Calculated properties

Task: estimate the PBE result for Y3Co13Si2 (P6/mmm).
Answer: unit cell volume 247.7 Å³, number of atoms in the cell 18 and volume per atom 13.76 Å³

Task: estimate the PBE+D3(BJ) result for HfSn2S2Se4 (Cm).
Answer: unit cell volume 439.2 Å³, number of atoms in the cell 18 and volume per atom 24.40 Å³